{"formula": "Tl4CrBr7", "sg": "C2/m", "xc": "r²SCAN+U+rVV10", "total magnetic moment per atom [Bohr magnetons per atom]": 0.26}
{"formula": "Na2BiSnCl8", "sg": "P2/m", "xc": "r²SCAN+rVV10", "total magnetic moment per atom [Bohr magnetons per atom]": 0.00}
{"formula": "YCo4B", "sg": "P6/mmm", "xc": "DFT-r2SCAN", "remark": "the magnetic order is undecided", "total magnetic moment per atom [Bohr magnetons per atom]": 0.75, "experiment": "saturation moment per atom = 0.442 μB (CeCo4B type, 4.2 K)"}
{"formula": "HgVS2", "sg": "Pmc21", "xc": "DFT-r2SCAN", "total magnetic moment per atom [Bohr magnetons per atom]": 0.00}
{"formula": "NiBBi", "sg": "Pc", "xc": "r²SCAN+rVV10", "total magnetic moment per atom [Bohr magnetons per atom]": 0.00}
{"formula": "ScC3N5", "sg": "P-6", "xc": "r²SCAN+rVV10", "total magnetic moment per atom [Bohr magnetons per atom]": 0.00}
{"formula": "Cu2PaF8", "sg": "Fmm2", "xc": "r²SCAN+U", "total magnetic moment per atom [Bohr magnetons per atom]": 0.09}
{"formula": "NaGaTe2", "sg": "I4/mcm", "xc": "r²SCAN+rVV10", "total magnetic moment per atom [Bohr magnetons per atom]": 0.00}
{"formula": "(100)-oriented YTiGe surface", "sg": "I4/mmm", "case": "6.0 Å film", "xc": "HSE12", "total magnetic moment per atom [Bohr magnetons per atom]": 0.55}
{"formula": "CuO", "sg": "I4/m", "xc": "r²SCAN+U", "total magnetic moment per atom [Bohr magnetons per atom]": 0.00}
{"formula": "Eu2SnSeTe2", "sg": "Immm", "xc": "DFT-PBEsol", "total magnetic moment per atom [Bohr magnetons per atom]": 2.32}
{"formula": "L10 PtMn", "xc": "DFT-HSE06", "total magnetic moment per atom [Bohr magnetons per atom]": 0.00}
{"formula": "Ba2LaAg2", "sg": "Cmcm", "xc": "DFT-r2SCAN", "total magnetic moment per atom [Bohr magnetons per atom]": 0.00}
{"formula": "Ba2LaRuO6", "sg": "P-1", "xc": "r²SCAN+rVV10", "remark": "not the ground state", "total magnetic moment per atom [Bohr magnetons per atom]": 0.30}
{"formula": "CsAgFe2Br8", "sg": "P-3", "xc": "r²SCAN+U+rVV10", "total magnetic moment per atom [Bohr magnetons per atom]": 0.00}
{"formula": "CuPtF6", "sg": "R-3", "case": "-2% uniaxial strain along [0001]", "xc": "MS1", "total magnetic moment per atom [Bohr magnetons per atom]": 0.12}
{"formula": "BaLaTaO5", "sg": "P-1", "xc": "DFT-r2SCAN", "total magnetic moment per atom [Bohr magnetons per atom]": 0.00}
{"formula": "cubic UO2", "xc": "DFT (LDA)", "total magnetic moment per atom [Bohr magnetons per atom]": 0.67}
{"formula": "Li2LaNpO2Te2", "sg": "P4mm", "xc": "DFT-r2SCAN", "total magnetic moment per atom [Bohr magnetons per atom]": 0.00}
{"formula": "RhNi3", "sg": "Pm-3m", "case": "(111) surface, 8.2 Å film", "xc": "DFT (LDA)", "total magnetic moment per atom [Bohr magnetons per atom]": 0.64}
{"formula": "Tl2CuUBr8", "sg": "P2/m", "xc": "r²SCAN+U", "total magnetic moment per atom [Bohr magnetons per atom]": 0.00}
{"formula": "Cs3Zn2CoF9", "sg": "R-3m", "xc": "r²SCAN+U", "total magnetic moment per atom [Bohr magnetons per atom]": 0.20}
{"formula": "Sn(BF4)2", "sg": "I-4", "xc": "HSE06+D3", "total magnetic moment per atom [Bohr magnetons per atom]": 0.00}
{"formula": "Nd8NiCr7O24", "sg": "P-1", "xc": "r²SCAN+U", "remark": "4f moments left out", "total magnetic moment per atom [Bohr magnetons per atom]": 0.10}
{"formula": "CrCl2", "sg": "Pnnm", "xc": "LAK", "remark": "in its own antiferromagnetic order", "total magnetic moment per atom [Bohr magnetons per atom]": 0.00}
{"formula": "Cd2ZnSe2S", "sg": "Cmc21", "xc": "r²SCAN+rVV10", "total magnetic moment per atom [Bohr magnetons per atom]": 0.00}
{"formula": "Y5Fe2", "sg": "C2/c", "xc": "DFT-r2SCAN", "total magnetic moment per atom [Bohr magnetons per atom]": 0.00}
{"formula": "Gd3Ni8Sn4", "sg": "P63mc", "xc": "DFT-r2SCAN", "total magnetic moment per atom [Bohr magnetons per atom]": 1.57}
{"formula": "Cd2GeTe2Se", "sg": "R3m", "xc": "r²SCAN+rVV10", "total magnetic moment per atom [Bohr magnetons per atom]": 0.00}
{"formula": "VRh3", "sg": "Pm-3m", "xc": "DFT-r2SCAN", "total magnetic moment per atom [Bohr magnetons per atom]": 0.00}
{"formula": "VP2S6", "sg": "R3", "case": "2D slab, 1 layer", "xc": "HSE06+D3(BJ)", "total magnetic moment per atom [Bohr magnetons per atom]": 0.11}
{"formula": "SrPuO3", "sg": "Imma", "xc": "DFT-r2SCAN", "total magnetic moment per atom [Bohr magnetons per atom]": 0.00}